DFT results

MgCoB4 (Pbam) by DFT (r2SCAN) → net magnetic moment per formula unit 0.00 μB
BaGa4 (I4/mmm) by DFT (PBE) → net magnetic moment per formula unit 0.00 μB
EuPdSbO6 (P-31c) by DFT (r2SCAN) → net magnetic moment per formula unit 6.00 μB
Mg(OH)2·H2O (P1) by r²SCAN+rVV10 → net magnetic moment per formula unit 0.00 μB